Computed values

SiN in Pnnm by PBEsol → cell volume V (Z = 4) 100.5 Å³, volume per atom 12.56 Å³
Al1 Ba2 Mg3 in No. 166 by mBEEF → unit cell volume (hexagonal axes, Z = 3) 565.5 Å³
Au2 Bi1 In2 in No. 36 by r²SCAN → conventional cell volume 474.0 Å³, number of atoms in the cell 20, volume per atom 23.70 Å³
Pt8 Sn1 in No. 139 by SevenNet-l3i5 (machine-learned potential) → unit-cell volume (18 atoms) 292.5 Å³
Be1 Ge1 Hg1 Te4 in No. 82 by r²SCAN → unit cell volume (14 atoms) 428.9 Å³
B1 Fe6 Ga2 in No. 189 by r²SCAN → conventional cell volume 104.3 Å³, number of atoms in the cell 9
wurtzite InN by WC → cell volume (Z = 2) 63.53 Å³
ordered NbI$_{2.5}$Br$_{1.5}$ in No. 1 by r2SCAN+D4 → volume of the unit cell (10 atoms) 348.7 Å³